Simulation summary

HfZr5MnZn5 (Imm2) | r²SCAN | unit cell volume (24 atoms) 429.0 Å³
Sc5MnCu4 (P4/mmm) | r²SCAN (remark: doubtful) | unit cell volume 173.7 Å³ | number of atoms in the cell 10 | volume per atom 17.37 Å³
Ge2 Si3 Sn1 (Cm, monoclinic) | GGA-PBEsol | unit cell volume (12 atoms) 275.7 Å³
Mg6 N1 Si2 (Fm-3m, cubic) | PET-OMAD-S (machine-learned potential) | unit cell volume (36 atoms) 603.1 Å³